DFT results

According to rigid-ion Morse (force field), trigonal SnSiO4 (space group P321, #150) has a unit cell volume of 243.0 Å³ and a number of formula units Z of 2.

At the r²SCAN level, orthorhombic Mg2Cd3O5 (space group Imm2, #44) shows a unit cell volume of 286.8 Å³ and a number of formula units Z of 2.

At the r²SCAN level, ZnTeO4 (space group P21/c) shows a unit cell volume (12 atoms) of 135.1 Å³.

According to optB88-vdW, cubic RhAl3 (space group Pm-3n, #223) has a conventional cell volume of 120.5 Å³, a number of formula units Z of 2 and a volume per atom of 15.07 Å³.

At the HSE level, orthorhombic SrCo5P2 (space group Immm, #71) shows a volume of the unit cell (Z = 2) of 207.9 Å³.

At the r²SCAN level, BaCu2GeSe2S2 (space group C2) shows a conventional cell volume (Z = 2) of 393.6 Å³.

According to PET-MAD-S 1.6 (machine-learned potential), orthorhombic SiGe (space group Pmm2, #25) has a unit cell volume (12 atoms) of 256.9 Å³.

At the r²SCAN level, chalcopyrite LiGaTe2 (space group I-42d) shows a unit cell volume (Z = 4) of 480.6 Å³.

According to r²SCAN, trigonal Ga2B4As3Sb3 (space group P3m1, #156) has a unit-cell volume (Z = 1) of 226.4 Å³.

According to r²SCAN, monoclinic Li2TiO2 (space group P2_1/m, #11) has a unit cell volume (10 atoms) of 86.50 Å³.

According to r²SCAN+rVV10, trigonal MnRhBi2 (space group P-3m1, #164) has a cell volume V of 89.24 Å³ and a number of atoms in the cell of 4.

According to r²SCAN+SOC, Ba2RuHgN (space group P4/mmm) has a volume of the conventional unit cell (Z = 1) of 128.8 Å³.

According to PET-OMAD-S+D3(BJ) (machine-learned potential), WMoS2Se2 (space group Cm) has a volume of the conventional unit cell of 422.6 Å³ and a number of atoms in the cell of 24.

At the r²SCAN level, rhombohedral Mg2SnHg2Se5 (space group R3m, #160) shows a conventional cell volume (hexagonal axes, 30 atoms) of 694.7 Å³.

According to r²SCAN+rVV10, monoclinic NdTbCl3 (space group C2/m, #12) has a cell volume of 539.8 Å³ and a number of atoms in the cell of 20.

According to r²SCAN, orthorhombic LuGe3 (space group Cmcm, #63) has a volume of the conventional unit cell of 313.6 Å³ and a number of atoms in the cell of 16.

At the DFT-LDA level, hawleyite (cadmium sulphide) shows a conventional cell volume of 190.7 Å³ and a number of formula units Z of 4.

At the MACE-MPA-0 (machine-learned potential) level, SrRhGa (space group P4/nmm) shows a cell volume of 148.0 Å³, a number of formula units Z of 2 and a volume per atom of 24.67 Å³.

At the r²SCAN level, tetragonal NaLi4H5 (space group I4/m, #87) shows a cell volume V of 185.8 Å³ and a number of formula units Z of 2.

According to r²SCAN, tetragonal Cs2MgI2Cl2 (space group I4/mmm, #139) has a cell volume V (Z = 2) of 524.3 Å³.

At the BEEF-vdW level, orthorhombic TiNb2WSe8 (space group Pmm2, #25) shows a unit cell volume (Z = 1) of 284.0 Å³.

At the r²SCAN level, tetragonal Mo8Ge8Si7As (space group I4mm, #107) shows a volume of the unit cell of 688.3 Å³ and a number of atoms in the cell of 48.

At the SevenNet-0 (machine-learned potential) level, orthorhombic Zr2VN3 (space group Immm, #71) shows a unit-cell volume (12 atoms) of 134.8 Å³ and a volume per atom of 11.24 Å³.

At the HSE level, cubic Sn3Ge (space group Fm-3m, #225) shows a volume of the conventional unit cell (16 atoms) of 395.3 Å³.